Computed values

Calculations on BaCaZr2O6 (space group P4/mmm) with rigid-ion Morse (force field) yield a unit-cell volume of 143.9 Å³ and a number of atoms in the cell of 10.
With r2SCAN, we obtain for Lu17Ga18HfO53N (space group P3m1) a unit-cell volume (Z = 1) of 1067 Å³.
With PBEsol, we obtain for In2GaAs3 (space group Imm2) a unit cell volume of 314.9 Å³, a number of atoms in the cell of 12 and a volume per atom of 26.24 Å³.
With r2SCAN+D3(BJ), we obtain for Ti2SnS5Te (space group P1) a unit cell volume of 202.9 Å³ and a number of atoms in the cell of 9.
Calculations on Mg14AgSb (space group P-6m2) with r2SCAN yield a unit cell volume of 348.2 Å³ and a number of formula units Z of 1.
With MACE-MPA-0 (machine-learned potential), we obtain for AuCu3In2 (space group Amm2) a unit cell volume (Z = 2) of 196.7 Å³ and a volume per atom of 16.39 Å³.
With PBEsol, we obtain for La2RuScO6 (space group P4/mmm) a unit cell volume (Z = 1) of 124.9 Å³.
Calculations on YHTeSe (space group Pm) with PET-OMAD-S+D3(BJ) (machine-learned potential) yield a cell volume V (Z = 2) of 193.7 Å³ and a volume per atom of 24.22 Å³.
Calculations on BeCd3Se2Te2 (space group Cmm2) with LDA yield a unit cell volume of 430.0 Å³ and a number of atoms in the cell of 16.
Calculations on CdZnSi2P4 (space group I-4) with PET-MAD-S 1.6+D3(BJ) (machine-learned potential) yield a cell volume V of 316.6 Å³ and a number of formula units Z of 2.
Calculations on AsTeO4Br (space group P-1) with r2SCAN+rVV10 yield a volume of the conventional unit cell of 241.2 Å³ and a number of atoms in the cell of 14.
With PBEsol, we obtain for CaSc2Au3 (space group P4/mmm) a conventional cell volume of 121.0 Å³, a number of atoms in the cell of 6 and a volume per atom of 20.17 Å³.